Calculated properties

AsCu₂Hf₂PSi₂ in P4mm | PET-OMat-S (machine-learned potential) | volume of the conventional unit cell: 124.6 Å³ | number of formula units Z: 1 | volume per atom: 15.58 Å³
CsRb2Na3Sb2 in R-3m | vdW-DF3-opt2 | volume of the conventional unit cell (hexagonal axes): 1009 Å³ | number of formula units Z: 3 | volume per atom: 42.03 Å³
C₆H₈N₆O₄ in P1̄ | r2SCAN+rVV10 | volume of the conventional unit cell: 422.9 Å³ | number of formula units Z: 2
CaCoLa₂Mg in P4/mmm | r²SCAN | volume of the conventional unit cell (5 atoms): 156.7 Å³
MgNb₆Pd₃ in Amm2 | HSE06 | volume of the conventional unit cell: 339.4 Å³ | number of formula units Z: 2
double perovskite Ba₂MoO₆Zn | MACE-MPA-0 (machine-learned potential) | volume of the conventional unit cell: 557.2 Å³ | number of atoms in the cell: 40
BaCl₆KRbSr in R3 | MS-PBEl | volume of the conventional unit cell (hexagonal axes): 1150 Å³ | number of formula units Z: 3
MnN₂Si in R3̄m | PBEsol (remark: not the ground state) | volume of the conventional unit cell (hexagonal axes): 116.2 Å³ | number of formula units Z: 3 | volume per atom: 9.687 Å³
GeO₈SiZr₂ in I4̄ | PBE | volume of the conventional unit cell: 249.8 Å³ | number of formula units Z: 2
CuAg3O2 in R-3m | optB88-vdW | volume of the conventional unit cell (hexagonal axes): 308.9 Å³ | number of formula units Z: 3
TaV₄Zr in F4̄3m | AM05 | volume of the conventional unit cell (Z = 4): 365.9 Å³
Ag₃Cu₃PSn in Pmm2 | PBE | volume of the conventional unit cell (8 atoms): 129.8 Å³ | volume per atom: 16.23 Å³